{"compound": "Ga2Al2As3Sb", "space_group": "Amm2, #38", "method": "DFT (PBEsol)", "cell volume V [Å³]": 387.9, "number of formula units Z": 2}
{"compound": "Y2Hf2GeSi", "space_group": "P4mm, #99", "method": "DFT (PBEsol)", "cell volume V [Å³]": 131.5, "number of atoms in the cell": 6}
{"compound": "Ti3AlN", "space_group": "Pm-3m", "method": "HISS", "cell volume V [Å³]": 67.78, "number of atoms in the cell": 5}
{"compound": "Mg2SiSe4", "space_group": "Pnma", "method": "r2SCAN meta-GGA", "cell volume V (28 atoms) [Å³]": 656.6}
{"compound": "LiO3", "space_group": "Imm2, #44", "method": "r2SCAN+rVV10", "cell volume V [Å³]": 75.92, "number of formula units Z": 2}
{"compound": "AlInSb2", "space_group": "P-4m2, #115", "method": "LAK", "cell volume V (4 atoms) [Å³]": 135.7}
{"compound": "TeAsI", "space_group": "P6_3mc, #186", "method": "HSE06+D3", "cell volume V [Å³]": 189.7, "number of atoms in the cell": 6}
{"compound": "SrMgAl3", "space_group": "I-4m2, #119", "method": "HSE06 hybrid DFT", "cell volume V [Å³]": 235.6, "number of atoms in the cell": 10}
{"compound": "MgLaAg2Hg2", "space_group": "P-3m1, #164", "method": "HSE06 hybrid DFT", "cell volume V [Å³]": 141.0, "number of atoms in the cell": 6}
{"compound": "KSrTlCl6", "space_group": "P312, #149", "method": "r2SCAN+D4", "cell volume V (Z = 1) [Å³]": 289.6}
{"compound": "BaCdH2O2F2", "space_group": "Pm, #6", "method": "r2SCAN+D3(BJ)-ATM", "cell volume V (8 atoms) [Å³]": 113.0, "volume per atom [Å³]": 14.13}
{"compound": "LaAlSe2", "space_group": "Pm, #6", "method": "PET-OMAD-S (machine-learned potential)", "cell volume V (Z = 1) [Å³]": 96.53}
{"compound": "Hg2ZnSe2Te", "space_group": "Immm, #71", "method": "DFT (PBEsol)", "cell volume V [Å³]": 273.6, "number of formula units Z": 2, "volume per atom [Å³]": 22.80}
{"compound": "MnFeCd", "space_group": "Pnma, #62", "method": "r2SCAN meta-GGA", "cell volume V (Z = 4) [Å³]": 190.1}
{"compound": "TiCoPtGa", "space_group": "I-4m2, #119", "method": "BLYP", "cell volume V (8 atoms) [Å³]": 116.5}
{"compound": "La6LuScO2", "space_group": "Fm-3m, #225", "method": "DFT (PBEsol)", "cell volume V (40 atoms) [Å³]": 1032}